Task: estimate the DFT-r2SCAN result for Zr2Ni on O-terminated diamond(111).
Answer: interface energy E_int -4.70 J m⁻²

Task: estimate the DFT-r2SCAN result for a platinum silicide contact on zinc oxide (10-10).
Answer: interface energy E_int 0.18 J m⁻²

Task: estimate the DFT-r2SCAN result for Ho on α-Ga2O3(11-20).
Answer: interface energy E_int -8.70 J m⁻²

Task: estimate the DFT-r2SCAN result for a diiridium phosphide contact on germanium(111).
Answer: interface energy E_int 0.77 J m⁻²

Task: estimate the DFT-r2SCAN result for a rhenium contact on gallium arsenide (110).
Answer: interface energy E_int 1.73 J m⁻²

Task: estimate the DFT-r2SCAN result for a VPt2 contact on 6H-SiC(0001).
Answer: interface energy E_int 1.12 J m⁻²

Task: estimate the DFT-r2SCAN result for a magnesium contact on germanium(110).
Answer: interface energy E_int 0.202 J m⁻²

Q: What does DFT-r2SCAN give for MoIr on CdTe(110)?
A: The interface energy E_int is 1.56 J m⁻².